{"formula": "InGaAlSb3", "sg": "Imm2", "xc": "HSE06 + SOC", "undoped Seebeck coefficient at 600 K [uV/K]": -399, "undoped Seebeck coefficient at 900 K [uV/K]": -274}
{"formula": "Bi3CuS5", "sg": "C2/m", "xc": "r2SCAN + SOC", "remark": "The undoped crystal's own electrons and holes change the coefficient by 10 μV/K or more up to 10¹⁹ per cm³ at 300 K, up to 10²⁰ at 600 K and up to 10²⁰ at 900 K, and the second set's often at heavier doping and lower temperature too. Those values, of which some even have their sign reversed, hang on the gap, and on giving electrons and holes the same relaxation time. r2SCAN usually makes a gap too narrow. HSE06 gives these bands a gap of 0.38 eV", "undoped Seebeck coefficient at 300 K [uV/K]": -47, "undoped Seebeck coefficient at 600 K [uV/K]": -10, "undoped Seebeck coefficient at 900 K [uV/K]": -3}
{"formula": "La2SnS5", "sg": "Pbam", "xc": "HSE06 + SOC", "intrinsic Seebeck coefficient along the c axis at 300 K [uV/K]": -439, "intrinsic Seebeck coefficient along the c axis at 600 K [uV/K]": -235, "intrinsic Seebeck coefficient along the c axis at 900 K [uV/K]": -182}
{"formula": "BiGaSe3", "sg": "Ama2", "xc": "HSE06 + SOC", "Seebeck tensor component Saa at 900 K without doping [uV/K]": -34, "intrinsic Seebeck coefficient along the b axis at 900 K [uV/K]": -665, "intrinsic Seebeck coefficient along the c axis at 900 K [uV/K]": -313}